| crystal | space group | system | theory | result |
|---|---|---|---|---|
| Zn3IrCa | Cmcm, #63 | - | r2SCAN | electrons per atom (filled shells, Ir 5d) 8.6; band centre from the Fermi level (filled shells, Ir 5d) -2.55 eV; electrons per atom (filled shells, Zn 3d) 10; band centre from the Fermi level (filled shells, Zn 3d) -7.45 eV |
| Pu2LiNa3O6 | C2/m, #12 | - | HSE06 | theoretical least direct gap 2.98 eV |
| Hf7TiO16 | P1 | Ti vacancy, in the growth that favours it most | r2SCAN with HSE06 band edges | formation energy with Fermi level at valence band top (charge +4) 3.13 eV; formation energy with Fermi level at valence band top (charge +3) 2.83 eV; formation energy with Fermi level at valence band top (charge +1) 4.96 eV; formation energy with Fermi level at valence band top (charge 0) 6.05 eV; formation energy with Fermi level at valence band top (charge -1) 7.63 eV; formation energy with Fermi level at valence band top (charge -3) 11.06 eV |
| Bi2Sn2O7(110)/Gd2Ti2O7(110) | - | - | r2SCAN+rVV10 | work of separation 2.45 J/m²; shortest distance across 1.96 Å |